Computed values

Crystal & Space group & System & Theory & Remark & Result \\
\hline
Y2FeIr4Si3 & P-4m2 & - & r2SCAN & - & Y-site V$_{zz}$ 3.38 ×10²¹ V/m²; electric field gradient asymmetry η at the yttrium nucleus 0.63; Fe-site V$_{zz}$ 1.48 ×10²¹ V/m²; electric field gradient asymmetry η at the iron nucleus 0.00 \\
NbPd$_6$Ga & No. 123 & - & r2SCAN & - & ΔH$_f$ -0.49 eV/atom \\
rock salt mercury selenide & - & (210) surface plane, outermost layer HgSe, subsurface HgSe & r2SCAN & - & mean in-plane tensile surface stress -0.1 N/m \\
La2Mg15Ag2 & R-3m & - & r2SCAN & - & unscreened Drude plasma energy 2.98 eV; lowest of the three principal unscreened plasma energies 2.65 eV; lowest bulk plasmon energy 10.37 eV; LSPR quality factor −ε′/ε″ (λ = 633 nm) 0.82; percentage of solar radiation absorbed by an opaque slab 30 %; daylight transmission at 10 nm thickness 25 % \\
Sr$_2$PaH$_8$ & No. 71 & - & r2SCAN & - & on-site magnetic moment m_Pa 0.74 Bohr magnetons \\
KLaBaF$_6$ & No. 143 & - & PBEsol+D3(BJ) & doubtful & calculated bandgap 6.67 eV \\
Fe$_3$Rh & No. 123 & (212) surface plane & r2SCAN & - & surface formation energy 2.63 J/m2 \\
thiospinel CuIr$_2$S$_4$ & No. 227 & (100) surface plane, outermost layer half a plane of Cu, subsurface 2 S & r2SCAN & - & work function φ 5.07 eV \\